Calculated properties

## In3B5N8 (P3m1)
r2SCAN+D3(BJ) results
cell volume V: 181.6 Å³
number of atoms in the cell: 16